formula & space group & functional & result \\
\hline
rock-salt promethium nitride & - & r²SCAN & cell volume V 132.7 Å³; number of atoms in the cell 8 \\
Zr$_6$Cu$_{16}$Al$_7$ & Fm$\bar{3}$m, No. 225 & r²SCAN & cell volume V (116 atoms) 1672 Å³; volume per atom 14.41 Å³ \\
Zn$_2$SiSe$_4$ & Fd$\bar{3}$m, No. 227 & WC & cell volume V 1165 Å³; number of formula units Z 8 \\
TaTi$_3$C$_2$Si$_2$ & Pmm2, No. 25 & SevenNet-l3i5 (machine-learned potential) & cell volume V 108.3 Å³; number of atoms in the cell 8 \\